Calculated properties

When interstitial Ar in anatase TiO2 [I41/amd] is calculated with r2SCAN with HSE06 band edges, the number of singly occupied orbitals in the +2 charge state is 0.00, the number of singly occupied orbitals in the +1 charge state is 1 and the number of singly occupied orbitals in the 0 charge state is 0.00.
When Pmn21 Cu2CdGeS4(110) on Pnnm RuAs2(010) is calculated with r2SCAN+rVV10, the work of separation W$_{sep}$ is 0.763 J m⁻², the d$_{min}$ (film–substrate) is 2.36 Å and the interfacial dipole is -0.288 eV.